crystal & space group & case & functional & remark & γ$_{surf}$ [J/m²] \\
\hline
MnBiS$_{2}$Br & No. 12 & (100) surface plane, 18.7 Å thick film & HSE06 & not the ground state & 0.33 \\
Ba$_{2}$NF & No. 166 & (0001) surface plane, terminated by half a layer of F, with Ba beneath & r²SCAN & - & 0.42 \\
Ti$_{2}$WIn & No. 225 & (331) surface plane & r²SCAN & - & 2.20 \\
Fe$_{3}$Pd$_{8}$ & No. 139 & (001) surface plane & r²SCAN & - & 1.42 \\